Computed values

Calculations on Cr5GaSi2 (space group I4/mcm) (double counting: fixed, kelvin: 600) with PBEsol+DMFT at 600 K with a fixed double counting yield a magnetic ions' share of the states at the poorer edge of the gap by DMFT, taken as 0 if there is no gap or a wide band sets it of 0.0 %.
With PBEsol+DMFT at 600 K with a fixed double counting, we obtain for Ba2FeSnO6 (space group P4/mmm) (double counting: fixed, kelvin: 600) a magnetic ions' share of the states at the poorer edge of the gap by DMFT, taken as 0 if there is no gap or a wide band sets it of 0.0 %.
With PBEsol+DMFT at 600 K with a fixed double counting, we obtain for V3Ni4Sb4 (space group P-43m) (double counting: fixed, kelvin: 600) a magnetic ions' share of the states at the poorer edge of the gap by DMFT, taken as 0 if there is no gap or a wide band sets it of 0.0 %.
Calculations on Gd2Fe2SiC (space group Immm) with PBEsol+DMFT at 600 K with a fixed double counting yield a magnetic ions' share of the states at the poorer edge of the gap by DMFT, taken as 0 if there is no gap or a wide band sets it of 0.0 %.
Calculations on Fe3Ge (space group Pm-3m) (double counting: fixed, kelvin: 600) with PBEsol+DMFT at 600 K with a fixed double counting yield a magnetic ions' share of the states at the poorer edge of the gap by DMFT, taken as 0 if there is no gap or a wide band sets it of 0.0 %.
Calculations on CaYMnGe2 (space group Cmcm) (double counting: fixed, kelvin: 600) with PBEsol+DMFT at 600 K with a fixed double counting yield a magnetic ions' share of the states at the poorer edge of the gap by DMFT, taken as 0 if there is no gap or a wide band sets it of 0.0 %.
Calculations on Ba4CaTc3O12 (space group R-3m) (double counting: following, kelvin: 600) with PBEsol+DMFT at 600 K yield a magnetic ions' share of the states at the poorer edge of the gap by DMFT, taken as 0 if there is no gap or a wide band sets it of 0.0 %.
Calculations on orthorhombic CaVO3 (space group Pnma) (double counting: following, kelvin: 600) with PBEsol+DMFT at 600 K yield a magnetic ions' share of the states at the poorer edge of the gap by DMFT, taken as 0 if there is no gap or a wide band sets it of 0.0 %.
With PBEsol+DMFT at 600 K, we obtain for Mn4B6O13 (space group I-43m) (double counting: following, kelvin: 600) a magnetic ions' share of the states at the poorer edge of the gap by DMFT, taken as 0 if there is no gap or a wide band sets it of 0.0 % and a mean lasting moment of the Mn atoms by DMFT of 4.8 μB.
With PBEsol+DMFT at 600 K, we obtain for MnFeO3 (space group Cc) (double counting: following, kelvin: 600) a magnetic ions' share of the states at the poorer edge of the gap by DMFT, taken as 0 if there is no gap or a wide band sets it of 32 %.
With PBEsol+DMFT at 600 K, we obtain for TiBr2Cl (space group Cmcm) (double counting: following, kelvin: 600) a magnetic ions' share of the states at the poorer edge of the gap by DMFT, taken as 0 if there is no gap or a wide band sets it of 0.0 %.
Calculations on CrFeNi2 (space group Pmma) (double counting: fixed, kelvin: 600) with PBEsol+DMFT at 600 K with a fixed double counting yield a magnetic ions' share of the states at the poorer edge of the gap by DMFT, taken as 0 if there is no gap or a wide band sets it of 0.0 %.
Calculations on Co2BeSi (space group Fm-3m) (double counting: fixed, kelvin: 600) with PBEsol+DMFT at 600 K with a fixed double counting yield a magnetic ions' share of the states at the poorer edge of the gap by DMFT, taken as 0 if there is no gap or a wide band sets it of 0.0 %.
Calculations on KMgFe4As4 (space group P4/mmm) (double counting: fixed, kelvin: 600) with PBEsol+DMFT at 600 K with a fixed double counting yield a magnetic ions' share of the states at the poorer edge of the gap by DMFT, taken as 0 if there is no gap or a wide band sets it of 0.0 %.
Calculations on cubic nickelous oxide (u: 7.0, double counting: fixed, kelvin: 1200) with PBEsol+DMFT at 1200 K with U = 7 eV, no U on the anions and a fixed double counting yield a magnetic ions' share of the states at the poorer edge of the gap by DMFT, taken as 0 if there is no gap or a wide band sets it of 46 %.
Calculations on Y2FeSnO7 (space group C2/m) (double counting: following, kelvin: 1200) with PBEsol+DMFT at 1200 K yield a magnetic ions' share of the states at the poorer edge of the gap by DMFT, taken as 0 if there is no gap or a wide band sets it of 4 %.